DFT results

Crystal  Space group  Method  Result
YGaN₂  No. 166  r2SCAN  volume of the conventional unit cell (hexagonal axes) 143.7 Å³; number of formula units Z 3
MgHfZrZn  No. 99  PET-OMat-S (machine-learned potential)  volume of the unit cell 81.92 Å³; number of formula units Z 1
scheelite ZrGeO₄  -  r2SCAN  unit cell volume 251.5 Å³; number of formula units Z 4
LiGeI3  Cm  r2SCAN  cell volume (10 atoms) 340.8 Å³; volume per atom 34.08 Å³
Hg₄SSe₂Te  No. 156  r2SCAN  cell volume 240.9 Å³; number of atoms in the cell 8; volume per atom 30.11 Å³
CaGaAlS4  P4/nbm  HSE06  volume of the conventional unit cell 310.2 Å³; number of atoms in the cell 14
PrSi  No. 62  r2SCAN  cell volume 198.5 Å³; number of atoms in the cell 8
cubic perovskite SrSnO₃  -  optB86b-vdW  conventional cell volume 68.09 Å³; number of atoms in the cell 5